Simulation summary

When Sn3Sc5 (#193) is calculated with r²SCAN0, the E_form is -0.8 eV per atom.
When Ge4Mo3N9 (R3m) is calculated with DFT-r2SCAN, the E_form is -0.3 eV per atom.
We ran DFT-r2SCAN on BaEr2PtO5 (Pnma) and found that its E_form is -3.0 eV per atom.
When orthorhombic molybdenum nickel boride is calculated with DFT-r2SCAN, the E_form is -0.5 eV per atom.
When RuGdO4 (#15) is calculated with DFT-r2SCAN, the E_form is -2.2 eV per atom.
When BiTi2Sc2Sb (#107) is calculated with DFT-PBEsol, the E_form is -0.6 eV per atom.
We ran DFT-r2SCAN on SnNiS (#29) and found that its E_form is -0.4 eV per atom.
When Ru5TaSi4 (#123) is calculated with DFT-r2SCAN, the E_form is -0.6 eV per atom.
When Zr4SiC2 (#63) is calculated with DFT-HSE06, the E_form is -0.9 eV per atom.
We ran DFT-r2SCAN on VIn2Cd4Li5S12 (#81) and found that its E_form is -1.0 eV per atom.
We ran DFT-r2SCAN on Nb3P2 (#127) and found that its E_form is -0.8 eV per atom.
When LiScRhSb (F-43m) is calculated with DFT-PBEsol, the E_form is -0.9 eV per atom.
We ran r²SCAN+rVV10 on C12H24Br2CaN6O7 (#5) and found that its E_form is -0.6 eV per atom.
When Na2ReO3 (P63/mcm) is calculated with DFT-r2SCAN, the E_form is -1.8 eV per atom.
When monoclinic Ni4B3 is calculated with DFT-r2SCAN, the E_form is -0.3 eV per atom. In the lab, Ni4B3 (orthorhombic, Pnma) shows a formation enthalpy of -179.1 kJ/mol, or -0.2652 eV/atom (298 K).
When SnTl2ZnAs4 (#121) is calculated with DFT-HSE06, the E_form is -0.1 eV per atom.
We ran DFT-r2SCAN on silicon(IV) oxide (#64) and found that its E_form is -3.0 eV per atom. Experimentally, SiO2 (trigonal, P3121) has a formation enthalpy of -910.86 kJ/mol (298 K).
When CuPt14Ge (#65) is calculated with DFT-r2SCAN, the E_form is -0.1 eV per atom.
When CsSbSiS4 (P21/m) is calculated with r²SCAN+rVV10, the E_form is -0.9 eV per atom.
We ran DFT-r2SCAN on Al4GaN5 (#160) and found that its E_form is -1.4 eV per atom.
When half-Heusler CdLiP (#216) is calculated with DFT-PBEsol, the E_form is -0.5 eV per atom.
We ran r²SCAN+rVV10 on SnPb (#71) and found that its E_form is 0.1 eV per atom.
When AuSc2S (#63) is calculated with DFT-r2SCAN, the E_form is -1.5 eV per atom.
We ran DFT-r2SCAN on VTi2Ge (#123) and found that its E_form is -0.4 eV per atom.